Computed values

Q: What does r2SCAN meta-GGA give for MgZn4Al (F-43m)?
A: The interband ε2 (3 eV) is 7.7 and the interband ε2 (5 eV) is 1.5.

Q: What does DFT-LDA give for Y4Pt3Pd (P4/mmm)?
A: The energy of formation is -1.12 eV per atom.

Q: What does r2SCAN + spin-orbit coupling give for Cu2ZnSiSe3S (Cm) (remark: The undoped crystal's own electrons and holes change the coefficient by 10 μV/K or more up to 10¹⁸ per cm³ at 900 K, and the second set's often at heavier doping and lower temperature too. Those values hang on the gap, and on giving electrons and holes the same relaxation time. r2SCAN usually makes a gap too narrow. HSE06 gives these bands a gap of 1.75 eV)?
A: The undoped Seebeck coefficient with scattering by density of states (600 K) is -826 μV/K and the undoped Seebeck coefficient with scattering by density of states (900 K) is -537 μV/K.

Task: estimate the r2SCAN meta-GGA result for Mo3PdPtN (P213).
Answer: reflectance (450 nm) 64 %, reflectance (550 nm) 65 %, reflectance (633 nm) 65 % and reflectance (650 nm) 65 %

Task: estimate the r2SCAN+rVV10 shifted to the HSE06 gap result for CsRb2BAs2 (C2/c).
Answer: refractive index at 589 nm (at 51° from c) 2.12, refractive index at 589 nm (along b) 2.12 and refractive index at 589 nm (at 30° from a) 3.17

Task: estimate the r2SCAN+rVV10 result for Sn0.39Al0.31Ga0.3O1.695 glass (remark: a learned potential made the glass; this method failed its lab check; its conductivities tend to be low).
Answer: Allen-Feldman thermal conductivity (100 K) 0.428 W/(m K), Allen-Feldman thermal conductivity (150 K) 0.598 W/(m K), Allen-Feldman thermal conductivity (200 K) 0.720 W/(m K), Allen-Feldman thermal conductivity (250 K) 0.809 W/(m K), Allen-Feldman thermal conductivity (400 K) 0.953 W/(m K) and Allen-Feldman thermal conductivity (500 K) 0.999 W/(m K)

Q: What does r2SCAN meta-GGA give for the Hf2Ta3VC6(100) surface (C2/m) (9.4 Å thick layer)?
A: The density of states within about 0.2 eV of the Fermi level is 0.406 states/eV per atom.

Task: estimate the r2SCAN meta-GGA result for Sr2Ti6O11N2 (Cm).
Answer: electron density of states mass 7.4 m_e, effective density of conduction states at 300 K 5.1e+20 per cm³, distance to the next conduction band 0.12 eV, hole mass 7.8 m_e, hole density of states mass 6.8 m_e and effective density of valence states at 300 K 4.4e+20 per cm³